Compound, Symmetry, Functional, Result
PtNi2Si, "I-4m2, #119", MS-PBEl, unit-cell volume (8 atoms) 94.30 Å³; volume per atom 11.79 Å³
Ti4CN3, "P-3m1, #164", r2SCAN-L, unit-cell volume (Z = 1) 77.78 Å³